Simulation summary

- rhombohedral InO3Sc (R-3): DFT-HSE06 aa component of the lattice thermal conductivity tensor at 300 K (phonon Boltzmann equation, DFT-HSE06) 11.08 W/mK, κ_lat along the b axis at 300 K from the phonon Boltzmann equation in HSE06 11.08 W/mK, lattice thermal conductivity along the c axis at 300 K (BTE, HSE06) 10.74 W/mK, Λ50 at 300 K (phonon BTE, HSE06) 91.9 nm, average lattice thermal conductivity without isotope scattering at 300 K from the Boltzmann transport equation using HSE06 10.97 W/mK, proportion of heat-carrying phonon scattering due to 4-phonon interactions at 300 K (Peierls-Boltzmann equation, HSE06 hybrid functional) 3.7 %